Computed values

- monoclinic intermetallic RuPtNi₂Al₈ (C2): PET-OMAD-S (machine-learned potential) unit cell volume 358.8 Å³, number of atoms in the cell 24
- monoclinic Li₂IrO₃ (lithium iridium oxide) (C2/m): SevenNet-0 (machine-learned potential) unit-cell volume 317.7 Å³, number of atoms in the cell 24
- cubic PdP₃ (palladium phosphide) (Im-3): r²SCAN unit cell volume 547.5 Å³, number of atoms in the cell 32
- rhombohedral Ti₂SnN (titanium tin nitride) (R3m): GGA-PBEsol cell volume (hexagonal axes, Z = 3) 167.8 Å³
- rhombohedral intermetallic Hf₂Ni₉Be₈ (R-3m): r²SCAN unit-cell volume (hexagonal axes) 598.5 Å³, number of atoms in the cell 57
- cubic GaP: PET-OMAD-S+D3(BJ) (machine-learned potential) volume of the conventional unit cell 156.4 Å³, number of formula units Z 4
- orthorhombic ScZrGe₂ (scandium zirconium germanide) (Amm2): r²SCAN volume of the unit cell (8 atoms) 151.2 Å³, volume per atom 18.90 Å³
- tetragonal Ag₂ZnSnS₄ (silver zinc tin sulfide) (I-42m): MS-PBEl cell volume V (Z = 2) 374.5 Å³, volume per atom 23.41 Å³
- orthorhombic HgMg₃Te₄ (mercury magnesium telluride) (Amm2): SevenNet-0+D3(BJ) (machine-learned potential) volume of the unit cell (16 atoms) 536.9 Å³
- orthorhombic intermetallic Th₄Pt₂Cd₃ (Cmmm): GGA-PBEsol unit cell volume (Z = 2) 463.1 Å³, volume per atom 25.73 Å³
- triclinic CdHg₅S₂Se₄ (P1): GGA-PBEsol volume of the unit cell (12 atoms) 332.0 Å³
- tetragonal intermetallic Ta₂Pd₃ (I4/mmm): r²SCAN unit cell volume (Z = 2) 158.6 Å³, volume per atom 15.86 Å³
- trigonal CaAl₂Si₂ (calcium aluminum silicide) (P-3m1): r²SCAN volume of the conventional unit cell 105.4 Å³, number of atoms in the cell 5
- CsHg2Br5 (P21/m): r²SCAN+rVV10 unit cell volume (Z = 2) 539.4 Å³
- ScIn3Ga2Al4N10 (C2): PET-MAD-S 1.6 (machine-learned potential) unit cell volume (40 atoms) 496.8 Å³
- orthorhombic intermetallic Ti₂IrCo₅ (Amm2): r²SCAN+rVV10 conventional cell volume (Z = 2) 186.8 Å³
- monoclinic TaP₄ (tantalum phosphide) (C2/c): MACE-MPA-0 (machine-learned potential) volume of the unit cell (Z = 4) 343.0 Å³, volume per atom 17.15 Å³
- orthorhombic LiCr₃O₄ (lithium chromium oxide) (Cmmm): r²SCAN+U volume of the unit cell (16 atoms) 180.6 Å³
- tetragonal intermetallic Rh₅Zn (P4/mmm): mBEEF cell volume V (Z = 1) 80.87 Å³
- triclinic PBr₂ (P-1): vdW-DF-C09 unit cell volume (Z = 2) 166.4 Å³
- rhombohedral intermetallic W₅Mo₃ (R32): r²SCAN cell volume (hexagonal axes) 386.5 Å³, number of formula units Z 3
- orthorhombic intermetallic Lu₄CoSn₈ (Pmm2): GGA-PBEsol unit cell volume 300.9 Å³, number of formula units Z 1, volume per atom 23.15 Å³
- monoclinic In₂GeS₅ (C2/m): r²SCAN unit cell volume (64 atoms) 1568 Å³, volume per atom 24.50 Å³
- triclinic RbGaF₃ (rubidium gallium fluoride) (P-1): r²SCAN+D3(BJ)-ATM+SOC unit cell volume 185.3 Å³, number of formula units Z 2, volume per atom 18.53 Å³
- cubic CsNiCrBr₆ (cesium nickel chromium bromide) (F-43m): r²SCAN+U conventional cell volume (Z = 4) 1095 Å³, volume per atom 30.42 Å³
- rhombohedral HgZnSe₂ (mercury zinc selenide) (R3m): Stillinger-Weber (force field) unit cell volume (hexagonal axes) 606.7 Å³, number of formula units Z 6
- monoclinic HfTiSi₄ (hafnium titanium silicide) (Pm): GGA-PBEsol unit cell volume 89.55 Å³, number of formula units Z 1, volume per atom 14.92 Å³
- AlB2-type TiB₂ (P6/mmm): PET-OMat-S (machine-learned potential) volume of the unit cell 25.71 Å³, number of atoms in the cell 3, volume per atom 8.570 Å³
- monoclinic SrBe₄O₅ (strontium beryllium oxide) (C2): r²SCANh volume of the unit cell (Z = 6) 570.6 Å³
- cubic Cs₂RbAsF₆ (Fm-3m): GGA-PBEsol unit cell volume 829.6 Å³, number of atoms in the cell 40
- Ca8BiAsTe4Br2 (C222): r²SCAN unit cell volume (32 atoms) 999.9 Å³
- tetragonal YSb (yttrium antimonide) (P4/mmm): GGA-PBEsol (remark: doubtful) unit cell volume (Z = 1) 52.57 Å³